First-principles data

When BiGaTe3 (space group P21/m, monoclinic) is calculated with r2SCAN+rVV10, the unit-cell volume is 365.4 Å³ and the number of formula units Z is 2.

We ran PET-MAD-S 1.6 (machine-learned potential) on hcp Cd (space group P63/mmc) and found that its conventional cell volume (2 atoms) is 44.54 Å³.

When TaW5 (space group P2/m, monoclinic) is calculated with DFT (LDA), the conventional cell volume (Z = 1) is 94.49 Å³ and the volume per atom is 15.75 Å³.

When Hf2Fe2Ir2InGa (space group P-4m2) is calculated with DFT-PBEsol, the unit-cell volume is 239.3 Å³, the number of formula units Z is 2 and the volume per atom is 14.96 Å³.

When alpha-gadolinium is calculated with BEEF-vdW, the unit cell volume is 67.46 Å³ and the number of atoms in the cell is 2.

When TiTa3Mn8 (space group P3m1, trigonal) is calculated with DFT (r2SCAN), the volume of the conventional unit cell (12 atoms) is 169.0 Å³.

When Ag2CuIn (space group I-4m2, tetragonal) is calculated with DFT (r2SCAN), the cell volume V (Z = 2) is 135.1 Å³ and the volume per atom is 16.89 Å³.

When Au2ClBr (space group I41md, tetragonal) is calculated with DFT-PBE, the volume of the unit cell is 483.6 Å³, the number of formula units Z is 4 and the volume per atom is 30.23 Å³.

We ran DFT (r2SCAN) on Ta3ReS6 (space group Pm) and found that its cell volume is 173.9 Å³ and its number of atoms in the cell is 10.

When Ba2HFI2 (space group P-4m2, tetragonal) is calculated with vdW-DF2, the volume of the conventional unit cell (Z = 1) is 187.8 Å³.

We ran r2SCAN+rVV10 on KBa3Cu3P3 (space group R3m, rhombohedral) and found that its unit cell volume (hexagonal axes, 30 atoms) is 810.0 Å³ and its volume per atom is 27.00 Å³.

We ran DFT-PBEsol on Ru2Rh4In5Ga (space group I4mm, tetragonal) and found that its unit cell volume is 377.6 Å³, its number of formula units Z is 2 and its volume per atom is 15.73 Å³.

When Cr(SO4)(OH) (space group C2/c) is calculated with DFT-PBE, the conventional cell volume is 349.8 Å³ and the number of atoms in the cell is 32.

We ran DFT (r2SCAN) on Ca4Ir7Sb6 (space group Im-3m, cubic) and found that its volume of the conventional unit cell is 664.7 Å³ and its number of atoms in the cell is 34.

When LaYPtZn (space group Amm2, orthorhombic) is calculated with DFT-PBEsol, the volume of the unit cell (Z = 2) is 188.8 Å³.

We ran DFT (r2SCAN) on NaV6O15 (space group P-1, triclinic) and found that its conventional cell volume is 524.0 Å³ and its number of atoms in the cell is 44.

We ran r2SCAN+rVV10 on HgCdS2 (space group I-42d, tetragonal) and found that its cell volume V is 405.0 Å³ and its number of formula units Z is 4.

When U3ZrN4Se2 (space group P-3m1, trigonal) is calculated with DFT (r2SCAN), the cell volume V is 348.6 Å³, the number of formula units Z is 2 and the volume per atom is 17.43 Å³.

We ran DFT (LDA) on LiHSe (lithium hydrogen selenide) (space group Ama2, orthorhombic) and found that its volume of the unit cell is 198.1 Å³ and its number of atoms in the cell is 12.

We ran DFT (r2SCAN) on ZrBeSi (space group P63/mmc, hexagonal) and found that its unit-cell volume is 87.18 Å³ and its number of formula units Z is 2.

We ran DFT-PBEsol on CrSi (space group P213) and found that its unit cell volume is 94.08 Å³ and its number of atoms in the cell is 8.

When Zr3Ge (space group P42/n, tetragonal) is calculated with r2SCAN+rVV10, the unit cell volume is 669.8 Å³ and the number of atoms in the cell is 32.

When Li10Mg3Zn7N10 (space group C222) is calculated with DFT (r2SCAN), the unit-cell volume is 584.4 Å³ and the number of atoms in the cell is 60.

We ran GFN1-xTB (tight binding) on In3GaN4 (space group P3m1, trigonal) and found that its conventional cell volume is 129.0 Å³, its number of formula units Z is 1 and its volume per atom is 16.13 Å³.

We ran DFT (r2SCAN) on ZrSiO4 (zirconium silicate) (space group P-4m2, tetragonal) and found that its unit cell volume (Z = 1) is 61.78 Å³ and its volume per atom is 10.30 Å³.

We ran PET-OMat-S (machine-learned potential) on MnTe (manganese telluride) (space group Fm-3m, cubic) (remark: not the ground state) and found that its volume of the unit cell (Z = 4) is 191.2 Å³ and its volume per atom is 23.91 Å³.

We ran GFN1-xTB (tight binding) on In3Ga2B2P7 (space group R3m) and found that its volume of the conventional unit cell (hexagonal axes, 42 atoms) is 887.7 Å³.

When Ru2Rh (space group I4/mmm, tetragonal) is calculated with r2SCAN+SOC, the cell volume V is 81.62 Å³ and the number of atoms in the cell is 6.

We ran DFT-PBEsol on TlSb(BO3)2 (space group R-3, rhombohedral) and found that its unit cell volume (hexagonal axes) is 399.6 Å³ and its number of atoms in the cell is 30.

When MgSc4InC2 (space group P-6m2, hexagonal) is calculated with PET-OMat-S (machine-learned potential), the conventional cell volume is 153.3 Å³ and the number of atoms in the cell is 8.

When Li2YInSeS3 (space group Pm, monoclinic) is calculated with PET-OMat-S+D3(BJ) (machine-learned potential), the volume of the unit cell (8 atoms) is 155.2 Å³ and the volume per atom is 19.40 Å³.

We ran DFT (r2SCAN) on MgCdTeSe (space group R3m) and found that its volume of the unit cell (hexagonal axes, 12 atoms) is 369.8 Å³ and its volume per atom is 30.82 Å³.